DFT results

Formula	Symmetry	Theory	Result
C₂S₃SeTa₄	No. 6	r2SCAN+D3(BJ)	cell volume V 162.3 Å³; number of formula units Z 1
Co₄Si₄Zr₃	No. 71	PBEsol	cell volume V (22 atoms) 302.6 Å³
AlInSe₄Zn	No. 82	HSE06	cell volume V (Z = 2) 363.0 Å³; volume per atom 25.93 Å³
Si₇Sn	No. 121	rev-vdW-DF2	cell volume V 350.0 Å³; number of atoms in the cell 16; volume per atom 21.88 Å³
CoO₄PTl	No. 4	r2SCAN+U	cell volume V (Z = 4) 424.5 Å³
Ni₃Sr	No. 166	r2SCAN	cell volume V (hexagonal axes) 554.0 Å³; number of atoms in the cell 36; volume per atom 15.39 Å³
AsCaFe₂P	No. 107	MACE-MPA-0 (machine-learned potential)	cell volume V 153.7 Å³; number of formula units Z 2
Ge₃Si₅Ti₃W	No. 3	PET-OMAD-S (machine-learned potential)	cell volume V (Z = 1) 171.0 Å³; volume per atom 14.25 Å³
CrMo₄V₈	No. 12	r2SCAN+rVV10	cell volume V (26 atoms) 355.3 Å³
Ag₂BeS₄Si	No. 82	r2SCAN	cell volume V (Z = 2) 305.8 Å³; volume per atom 19.11 Å³
TiFe	Pm-3m	LDA	cell volume V (2 atoms) 24.04 Å³
As₄GeHg₂Si	No. 82	AM05	cell volume V 396.1 Å³; number of formula units Z 2